Calculated properties

Compound & Symmetry & Functional & Result \\
\hline
GaIrLi4O6 & C2, #5 & r²SCAN shifted to the HSE06 gap & index of refraction along b at a wavelength of 589 nm 0.18; refractive index along the a axis at 589 nm 0.46; n(589 nm, E ⊥ ab) 2.57 \\
C15H11ClO2 & P-1, #2 & r²SCAN+rVV10 shifted to the HSE06 gap & n(589 nm, E nearly ⊥ ac) 1.62; index of refraction at 12° to the a-axis for a wavelength of 589 nm 1.94; n at 589 nm along the indicatrix axis 17° from the crystallographic c axis 2.09 \\
F8InMg2Na & Cmmm, #65 & r²SCAN shifted to the HSE06 gap & refractive index along the a axis at 589 nm 1.41; index of refraction along b at a wavelength of 589 nm 1.40; c-axis refractive index at 589 nm 1.42 \\
Ag2Br8SnTl & P-1, #2 & r²SCAN+rVV10 shifted to the HSE06 gap & n(589 nm, E nearly ⊥ ac) 1.06; index of refraction at 6° to the a-axis for a wavelength of 589 nm 2.26; n at 589 nm along the indicatrix axis 6° from the crystallographic c axis 2.41 \\
O24Sb3V7 & P1, #1 & r²SCAN+U shifted to the HSE06 gap & n at 589 nm along the indicatrix axis 53° from the crystallographic c axis 2.06; refractive index at 589 nm in a direction 26° from the b axis 2.07; index of refraction at 23° to the a-axis for a wavelength of 589 nm 2.08 \\
Br6RbVY & P-31c, #163 & r²SCAN+U+rVV10 shifted to the HSE06 gap & real part of the refractive index at 589 nm with the electric field perpendicular to c 1.80; c-axis refractive index at 589 nm 1.77 \\
Br3CdHg & C2/m, #12 & r²SCAN+rVV10 shifted to the HSE06 gap & n at 589 nm along the indicatrix axis 24° from the crystallographic c axis 2.10; index of refraction along b at a wavelength of 589 nm 2.14; index of refraction at 17° to the a-axis for a wavelength of 589 nm 2.57 \\
C18H16 & P21/c, #14 & r²SCAN+rVV10 shifted to the HSE06 gap & refractive index at 589 nm nearly normal to the ab plane 1.79; index of refraction along b at a wavelength of 589 nm 1.80; index of refraction at 4° to the a-axis for a wavelength of 589 nm 1.95 \\
Ba3Ge2O8Sr & P-3m1, #164 & r²SCAN shifted to the HSE06 gap & real part of the refractive index at 589 nm with the electric field perpendicular to c 1.81; c-axis refractive index at 589 nm 1.88 \\
RbTe2Y & P63/mmc, #194 & r²SCAN shifted to the HSE06 gap + spin-orbit coupling & real part of the refractive index at 589 nm with the electric field perpendicular to c 2.81; c-axis refractive index at 589 nm 2.57 \\
AgIn2SbTe2 & Cmc21, #36 & r²SCAN+rVV10 shifted to the HSE06 gap & refractive index along the a axis at 589 nm 3.90; index of refraction along b at a wavelength of 589 nm 3.19; c-axis refractive index at 589 nm 3.43 \\
AgBiCa2S4 & Fmm2, #42 & r²SCAN shifted to the HSE06 gap & refractive index along the a axis at 589 nm 3.51; index of refraction along b at a wavelength of 589 nm 3.18; c-axis refractive index at 589 nm 3.51 \\